Computed values

Calculations on zirconia in P4/nmm with r2SCAN yield a formation enthalpy of -3.55 eV/atom. In experiments on ZrO2 (phase not stated), the formation enthalpy is -1096.7 kJ/mol. Calculations on PuAuK<sub>2</sub>O<sub>6</sub> in I4/mmm with r2SCAN yield a formation enthalpy of -1.78 eV/atom. With r2SCAN, we obtain for Be<sub>2</sub>AcSmO<sub>5</sub> in C2 a formation enthalpy of -3.33 eV/atom. With r2SCAN, we obtain for CrNb<sub>2</sub>Ta<sub>2</sub>N<sub>5</sub> in I4mm (remark: not the ground state) a formation enthalpy of -1.05 eV/atom. Calculations on Pt<sub>2</sub>TiZrSi<sub>2</sub> in P-4m2 with r2SCAN yield a formation enthalpy of -1.09 eV/atom. Calculations on Sn<sub>7</sub>Ni<sub>2</sub>Ca<sub>3</sub> in Cmmm with r²SCAN+rVV10 yield a formation enthalpy of -0.47 eV/atom. With r2SCAN, we obtain for SrCa2V2O8 in R-3m a formation enthalpy of -3.09 eV/atom. Calculations on Fe<sub>6</sub>Mn<sub>6</sub>Sc in Immm with r2SCAN yield a formation enthalpy of 0.05 eV/atom. With r2SCAN, we obtain for IrFe<sub>2</sub>Cr in I4/mmm a formation enthalpy of -0.08 eV/atom. Calculations on AlZn<sub>2</sub>IrBa in P4/mmm with r2SCAN yield a formation enthalpy of -0.50 eV/atom. Calculations on CuIr<sub>2</sub>Hf in P4/mmm with PBEsol yield a formation enthalpy of -0.60 eV/atom. With r2SCAN, we obtain for Au<sub>2</sub>Pt<sub>2</sub>Mg<sub>7</sub> in Imm2 a formation enthalpy of -0.64 eV/atom. Calculations on K2SrNpF8 in Pmmm with r²SCAN+U yield a formation enthalpy of -3.76 eV/atom. With r²SCAN+U+rVV10, we obtain for V<sub>2</sub>TiLiF<sub>15</sub> in R3c a formation enthalpy of -3.04 eV/atom. With r²SCAN+U, we obtain for Ni<sub>9</sub>ZnO<sub>10</sub> in P-1 a formation enthalpy of -1.27 eV/atom. Calculations on KTl2Sb in Cmcm with r²SCAN+rVV10 yield a formation enthalpy of -0.26 eV/atom. Calculations on Na4LaY3Te8 in R-3m with r²SCAN+rVV10 yield a formation enthalpy of -1.59 eV/atom. Calculations on GaMn<sub>3</sub>Hf<sub>2</sub> in P6<sub>3</sub>/mmc with r2SCAN yield a formation enthalpy of -0.30 eV/atom. With r2SCAN, we obtain for Cu<sub>3</sub>KF<sub>6</sub> in P1 a formation enthalpy of -1.93 eV/atom. With PET-OMat-S+D3(BJ) (machine-learned potential), we obtain for ScNaS<sub>2</sub> in P-3m1 a formation enthalpy of -1.87 eV/atom. Calculations on AlInZr<sub>2</sub> in Cmmm with PBEsol+SOC (remark: doubtful: it includes the strain energy of another functional's geometry) yield a formation enthalpy of -0.40 eV/atom. With r²SCAN+rVV10, we obtain for SnNa<sub>2</sub>Cs<sub>3</sub>P<sub>3</sub> in Cmce a formation enthalpy of -0.57 eV/atom. Calculations on Au<sub>2</sub>Si in Pna2<sub>1</sub> with r2SCAN yield a formation enthalpy of 0.00 eV/atom. Calculations on CoNb in Pnma with HSE06 (remark: doubtful: it includes the strain energy of another functional's geometry) yield a formation enthalpy of 0.14 eV/atom.